Calculated properties

formula	symmetry	functional	result
InGaTe2	P4/mmm	PET-MAD-S 1.6 (machine-learned potential)	unit-cell volume 111.3 Å³; number of formula units Z 1
NF$_3$	R3c, #161	r²SCAN+rVV10	unit cell volume (hexagonal axes, 24 atoms) 330.0 Å³
PdPb2Sn2	P2/c	PET-MAD-S 1.6 (machine-learned potential)	volume of the conventional unit cell (10 atoms) 262.0 Å³
ZrRuSb	F$\bar{4}$3m, #216	PET-OMAD-S (machine-learned potential)	cell volume 246.0 Å³; number of atoms in the cell 12; volume per atom 20.50 Å³